First-principles data

r2SCAN run on ScPt5Ge (P4/mmm) finished: unit cell volume (7 atoms) = 113.9 Å³